DFT results

1. TiCoAs in P-62m: r2SCAN site magnetic moment (max.) 0.88 μ_B, volume magnetization μ_0M 0.00 T, unsigned degree of spin polarisation at E_F 0.0 %, energy change from FM to the most stable non-FM ordering -11 meV per magnetic atom
2. PaPtSn in F-43m: r2SCAN site magnetic moment (max.) 0.78 μ_B, volume magnetization μ_0M 0.16 T, unsigned degree of spin polarisation at E_F 94 %, energy change from FM to the most stable non-FM ordering 0.0 meV per magnetic atom
3. Li8Cr2O9 in P-1: r2SCAN (remark: the magnetic order is undecided) site magnetic moment (max.) 0.79 μ_B, volume magnetization μ_0M 0.13 T, energy change from FM to the most stable non-FM ordering 0.0 meV per magnetic atom
4. FeF2 in Pbca: r2SCAN site magnetic moment (max.) 3.42 μ_B, volume magnetization μ_0M 0.00 T, energy change from FM to the most stable non-FM ordering -25 meV per magnetic atom; vs lab value: FeF2 (P42/mnm): ordered moment = 4 μB (for Fe, 23 K); FeF2 (amorphous): saturation moment per atom = 1.3 μB (film, approximate; saturated at high field, below 21 K, magnetization)